A-lanthanum oxide, missing O atom adjacent to H in an interstitial position (v_O–H_i)
functional: HSE
metastable (+3/+2) defect level above the top of the valence band: 3.38 eV
metastable (+3/+2) defect level below the bottom of the conduction band: 1.93 eV
metastable (−1/−2) defect level above the top of the valence band: 4.77 eV
metastable (−1/−2) defect level below the bottom of the conduction band: 0.53 eV

Mn4Li2GeSbN2 (space group #123)
functional: r²SCAN
magnetic moment: 0.00 Bohr magnetons per atom

Ca2NAt (space group R-3m)
functional: r²SCAN
average QTAIM charge of Ca: 1.43 e
average QTAIM charge of N: -2.06 e
average QTAIM charge of At: -0.81 e

GaAsO4·H2O (space group #15)
functional: r²SCAN
effective hole mass 13° away from the [10−1] direction: 2.0 m₀
hole effective mass along the b axis: 2.6 m₀
effective hole mass 8° away from the [101] direction: 2.9 m₀

amorphous Ti45Hf31W15Ta9 oxide
functional: r2SCAN+rVV10
remark: a learned potential made the glass; this method failed its lab check; its conductivities tend to be low
κ at room temperature in the Allen-Feldman model: 0.798 W m-1 K-1
α(300 K): 0.334 mm²/s

Ga3RhY3Si2 (space group #189)
functional: r²SCAN
Y 4d contribution to N(EF) in states per eV per Y atom: 0.38
Rh 4d contribution to N(EF) in states per eV per Rh atom: 0.19
Ga 4s contribution to N(EF) in states per eV per Ga atom: 0.009
Ga 4p contribution to N(EF) in states per eV per Ga atom: 0.12
Si 3p contribution to N(EF) in states per eV per Si atom: 0.071

SnCdCuAgSe4 (space group #82), missing Sn atom (v_Sn), in the growth that favours it most
functional: r2SCAN+rVV10 with HSE06 band edges
defect formation energy of the +2 charge state for EF at the valence band edge: 2.11 eV
defect formation energy of the +1 charge state for EF at the valence band edge: 2.28 eV
defect formation energy of the -1 charge state for EF at the valence band edge: 3.00 eV
defect formation energy of the -2 charge state for EF at the valence band edge: 3.76 eV
defect formation energy of the -3 charge state for EF at the valence band edge: 4.83 eV

Al3Ni2U (space group #191)
functional: r²SCAN
real dielectric function ε1(633 nm): 0.91
ε″(633 nm): 21

cesium strontium iodide (space group #62)
functional: r²SCAN
mass density: 4.33 g/cm3
decomposition energy (negative if stable): 35 meV atom⁻¹
atomization energy per atom: 3.13 eV atom⁻¹
experiment: CsSrI3 (Cmcm): density = 4.25 g/cm³ (single crystal, Eu-doped)

SnCeNa (space group #194)
functional: r²SCAN
Ce 5d contribution to N(EF) in states per eV per Ce atom: 0.19
Ce 4f contribution to N(EF) in states per eV per Ce atom: 0.11
Sn 5s contribution to N(EF) in states per eV per Sn atom: 0.001
Sn 5p contribution to N(EF) in states per eV per Sn atom: 0.074

SnPdTi6 (space group #200), Zr incorporated on the Ti sublattice (Zr_Ti), 1 in 24
functional: PET-OMAD-S (machine-learned potential)
energy of substitution: 0.14 eV

In2AgCo2Sc5 (space group #127)
functional: r²SCAN
elastic stiffness C11: 106 GPa
elastic stiffness C12: 68.2 GPa
elastic stiffness C13: 66.1 GPa
elastic stiffness C33: 135 GPa
elastic stiffness C44: 48.0 GPa
elastic stiffness C66: 31.6 GPa

NiMgP2O7 (space group #2), at 600 K
functional: r2SCAN+U
wavenumber below which vibrational modes carry 50% of the heat current: 78 cm⁻¹
wavenumber below which vibrational modes carry 90% of the heat current: 270 cm⁻¹

GaPtSr2N (space group #11)
functional: r²SCAN
remark: metallic, and in good metals electrons carry most of the heat
Pugh ratio (K/G): 3.00
longitudinal wave velocity: 3.33 km/s
transverse sound velocity: 1.60 km/s
Debye sound velocity vD: 1.80 km/s
Debye temperature TD: 189 K
minimal lattice thermal conductivity (k_min): 0.45 W m-1 K-1

GaPtRhMn (space group #216), on the lattice of MnRhPtAl
functional: r²SCAN
magnetic moment: 1.24 Bohr magnetons per atom

LaSrTeSe (space group #160)
functional: r2SCAN+rVV10
Im ε_inter at ħω = 3 eV: 2.0
Im ε_inter at ħω = 5 eV: 6.8

NiGe2 (space group Cmce)
functional: optB88-vdW
calculated bandgap: 0.00 eV

BaCaMgBi2 (space group Cmc21)
functional: r2SCAN + SOC
remark: The undoped crystal's own electrons and holes change the coefficient by 10 μV/K or more up to 10¹⁸ per cm³ at 300 K, up to 10¹⁹ at 600 K and up to 10²⁰ at 900 K, and the second set's often at heavier doping and lower temperature too. Those values, of which some even have their sign reversed, hang on the gap, and on giving electrons and holes the same relaxation time. r2SCAN usually makes a gap too narrow. HSE06 gives these bands a gap of 0.11 eV
σaa/τ at zero doping and T = 300 K: 0.26 ×10¹⁸ per Ω m s
σaa/τ at zero doping and T = 600 K: 1.4 ×10¹⁸ per Ω m s
σaa/τ at zero doping and T = 900 K: 3.4 ×10¹⁸ per Ω m s
b-axis electrical conductivity per relaxation time σ/τ of the undoped material at room temperature: 0.11 ×10¹⁸ per Ω m s
b-axis electrical conductivity per relaxation time σ/τ of the undoped material at 600 K: 0.54 ×10¹⁸ per Ω m s
b-axis electrical conductivity per relaxation time σ/τ of the undoped material at 900 K: 1.2 ×10¹⁸ per Ω m s

La4S7 (space group #121)
functional: r²SCAN
real dielectric function ε1(633 nm): 4.5
ε″(633 nm): 0.68

YGe3(010) deposited on BaPd(010)
functional: r2SCAN+rVV10
separation work: 1.63 J m-2
smallest cross-interface atomic separation: 2.43 Å
contact potential difference V_CPD: 2.60 eV

AlLiSiGeO6 (space group #3), -0.5% biaxial strain in the (010) plane
functional: GGA-PBEsol
CBM effective mass: 0.52 m₀

Cu8CaSb4 (space group #87)
functional: r²SCAN
average QTAIM charge of Ca: 1.43 e
average QTAIM charge of Cu: 0.04 e
average QTAIM charge of Sb: -0.43 e

LiSr2AuO4 (space group P4/mmm), +1% biaxial strain in the (001) plane
functional: GGA-PBEsol
V/N: 13.9 A^3/atom

MnLaNP (space group #129)
functional: r²SCAN
magnetic moment: 0.47 Bohr magnetons per atom

Bi3AlO6 (space group Cmc21), (130) surface, ending in O over Bi
functional: r²SCAN
outward relaxation of surface O atoms relative to the slab center: 0.17 Å

Tl6PuBr8 (space group P-31m)
functional: r2SCAN+U
E_above_hull: 71 meV atom⁻¹
mass density: 6.47 g/cm3

NbTiMg (space group #129)
functional: r²SCAN
average QTAIM charge of Mg: 0.68 e
average QTAIM charge of Ti: 0.25 e
average QTAIM charge of Nb: -0.93 e

V3FeO8 (space group #8)
functional: r2SCAN+U and HSE06
elastic stiffness C44: 49.8 GPa
elastic stiffness C55: 55.6 GPa
elastic stiffness C66: 55.4 GPa
elastic stiffness C15: 2.8 GPa
elastic stiffness C25: -2.7 GPa
elastic stiffness C35: 15.4 GPa

ordered ScRu2Ga0.5Al0.5 (space group #123), Cd incorporated on the Ga sublattice (Cd_Ga), 1 in 4
functional: r²SCAN
unit-cell edge length a: 4.388 Å
c-axis lattice parameter: 6.213 Å
average distance from the dopant site to its 8 nearest neighbors: 2.768 Å
volume change per atom: 1.288 %

Hf(SeO3)2 (space group R3), at 300 K
functional: r2SCAN+rVV10
phononic part of the thermal conductivity for heat flow along the crystallographic a axis: 2.5 W m-1 K-1
b-direction phonon thermal conductivity kph: 2.5 W m-1 K-1

GaMnSr2O5 (space group #46), at 300 K
functional: r2SCAN+U
κph: 3.6 W m-1 K-1
kL (no isotope scattering): 3.6 W m-1 K-1
lattice thermal conductivity including grain-boundary scattering (100 nm grains): 2.7 W m-1 K-1
phonon thermal diffusivity: 1.4 mm²/s
ρc_v: 2.51 MJ/(m³ K)
heat-capacity-weighted anharmonic linewidth (% of frequency): 2.7

CuCr2WO8 (space group Cmmm)
functional: r2SCAN+U
real dielectric function ε1(633 nm): 5.8
ε″(633 nm): 4.0